DFT results

## CoFeScB2 [I-4m2]
DFT (r2SCAN) results
E above hull: 138 meV/atom
cohesive energy (E_coh): 5.65 eV per atom
D(EF): 0.38 per eV per atom
band-structure Sommerfeld coefficient γ_band: 4.50 mJ/(mol K²)
density: 5.86 g/cm³

## Ru2AcSi2 [I4/mmm]
DFT (r2SCAN) results
E above hull: 0.0 meV/atom
cohesive energy (E_coh): 5.98 eV per atom
D(EF): 0.31 per eV per atom
band-structure Sommerfeld coefficient γ_band: 3.65 mJ/(mol K²)
density: 8.48 g/cm³
formation energy per atom including spin-orbit coupling: -0.896 eV per atom

## SnAgRh2 [Fm-3m]
DFT (r2SCAN) results
E above hull: 28 meV/atom
cohesive energy (E_coh): 4.51 eV per atom
D(EF): 0.40 per eV per atom
band-structure Sommerfeld coefficient γ_band: 3.80 mJ/(mol K²)
density: 11.32 g/cm³
formation energy per atom including spin-orbit coupling: -0.250 eV per atom

## Zn12Pt7Ba2 [P-6]
DFT (r2SCAN) results
E above hull: 34 meV/atom
cohesive energy (E_coh): 3.50 eV per atom
D(EF): 0.33 per eV per atom
band-structure Sommerfeld coefficient γ_band: 16.4 mJ/(mol K²)
density: 10.94 g/cm³
formation energy per atom including spin-orbit coupling: -0.541 eV per atom

## RhRu2HfB [P4/mmm]
DFT (r2SCAN) results
E above hull: 25 meV/atom
cohesive energy (E_coh): 6.75 eV per atom
D(EF): 0.33 per eV per atom
band-structure Sommerfeld coefficient γ_band: 3.85 mJ/(mol K²)
density: 12.01 g/cm³
formation energy per atom including spin-orbit coupling: -0.630 eV per atom

## Mg2BaSi2 [P4/nmm]
DFT (r2SCAN) results
E above hull: 24 meV/atom
cohesive energy (E_coh): 3.34 eV per atom
D(EF): 0.17 per eV per atom
band-structure Sommerfeld coefficient γ_band: 2.00 mJ/(mol K²)
density: 3.34 g/cm³

## Sn8Ni3La4 [Pmm2]
DFT (r2SCAN) results
E above hull: 1 meV/atom
cohesive energy (E_coh): 4.42 eV per atom
D(EF): 0.45 per eV per atom
band-structure Sommerfeld coefficient γ_band: 16.1 mJ/(mol K²)
density: 7.48 g/cm³
formation energy per atom including spin-orbit coupling: -0.707 eV per atom

## NiAg2Rb3Cl8 [P-3m1]
r2SCAN+U+rVV10 results
E above hull: 110 meV/atom
D(EF): 0.17 per eV per atom
band-structure Sommerfeld coefficient γ_band: 5.7 mJ/(mol K²)
density: 3.51 g/cm³

## Zn2Pd4TiMg [P4/mmm]
DFT (r2SCAN) results
E above hull: 22 meV/atom
cohesive energy (E_coh): 3.85 eV per atom
D(EF): 0.51 per eV per atom
band-structure Sommerfeld coefficient γ_band: 9.68 mJ/(mol K²)
density: 8.88 g/cm³

## Hf2Zn2Al [Cmmm]
DFT (r2SCAN) results
E above hull: 26 meV/atom
cohesive energy (E_coh): 4.19 eV per atom
D(EF): 0.45 per eV per atom
band-structure Sommerfeld coefficient γ_band: 5.30 mJ/(mol K²)
density: 9.91 g/cm³
formation energy per atom including spin-orbit coupling: -0.340 eV per atom

## Ca2Ir3Ge [R-3m]
DFT (r2SCAN) results
E above hull: 53 meV/atom
cohesive energy (E_coh): 5.50 eV per atom
D(EF): 0.59 per eV per atom
band-structure Sommerfeld coefficient γ_band: 8.34 mJ/(mol K²)
density: 11.4 g/cm³
formation energy per atom including spin-orbit coupling: -0.589 eV per atom

## AuLa4Te2Se [P2/m]
r2SCAN+rVV10 results
E above hull: 23 meV/atom
cohesive energy (E_coh): 5.24 eV per atom
D(EF): 0.83 per eV per atom
band-structure Sommerfeld coefficient γ_band: 15.76 mJ/(mol K²)
density: 7.16 g/cm³
formation energy per atom including spin-orbit coupling: -1.694 eV per atom